## Ru4Zr3Hf (Pmmm)
r2SCAN results
interband part of Im ε(ω) at a photon energy of 0.5 eV: 23
interband part of Im ε(ω) at a photon energy of 0.75 eV: 39
interband part of Im ε(ω) at a photon energy of 1 eV: 27
interband part of Im ε(ω) at a photon energy of 1.25 eV: 25
interband part of Im ε(ω) at a photon energy of 1.5 eV: 24
interband part of Im ε(ω) at a photon energy of 2 eV: 23

## AgLaSrSi3 (Fmmm)
r2SCAN results
interband part of Im ε(ω) at a photon energy of 0.5 eV: 18
interband part of Im ε(ω) at a photon energy of 0.75 eV: 18
interband part of Im ε(ω) at a photon energy of 1 eV: 16
interband part of Im ε(ω) at a photon energy of 1.25 eV: 15
interband part of Im ε(ω) at a photon energy of 1.5 eV: 13
interband part of Im ε(ω) at a photon energy of 2 eV: 16

## Sn3InPd (C2/m)
r2SCAN results
interband part of Im ε(ω) at a photon energy of 0.5 eV: 117
interband part of Im ε(ω) at a photon energy of 0.75 eV: 92
interband part of Im ε(ω) at a photon energy of 1 eV: 77
interband part of Im ε(ω) at a photon energy of 1.25 eV: 61
interband part of Im ε(ω) at a photon energy of 1.5 eV: 50
interband part of Im ε(ω) at a photon energy of 2 eV: 30

## YbGa4 (C2/m)
r2SCAN results
interband part of Im ε(ω) at a photon energy of 3 eV: 27
interband part of Im ε(ω) at a photon energy of 5 eV: 5.8

## Pd4LaSb2 (P4_2/mnm)
r2SCAN results
interband part of Im ε(ω) at a photon energy of 3 eV: 9.6
interband part of Im ε(ω) at a photon energy of 5 eV: 6.7

## Ag2Au3Zn3 (Immm)
r2SCAN results
interband part of Im ε(ω) at a photon energy of 3 eV: 5.5
interband part of Im ε(ω) at a photon energy of 5 eV: 4.1

## AgCuPd2Sc4 (R-3m)
r2SCAN results
interband part of Im ε(ω) at a photon energy of 0.5 eV: 42
interband part of Im ε(ω) at a photon energy of 0.75 eV: 15
interband part of Im ε(ω) at a photon energy of 1 eV: 9.0
interband part of Im ε(ω) at a photon energy of 1.25 eV: 7.4
interband part of Im ε(ω) at a photon energy of 1.5 eV: 6.0
interband part of Im ε(ω) at a photon energy of 2 eV: 5.4

## ZnPt15Mg4 (P4/mmm)
r2SCAN results
interband part of Im ε(ω) at a photon energy of 0.5 eV: 38
interband part of Im ε(ω) at a photon energy of 0.75 eV: 32
interband part of Im ε(ω) at a photon energy of 1 eV: 38
interband part of Im ε(ω) at a photon energy of 1.25 eV: 37
interband part of Im ε(ω) at a photon energy of 1.5 eV: 32
interband part of Im ε(ω) at a photon energy of 2 eV: 24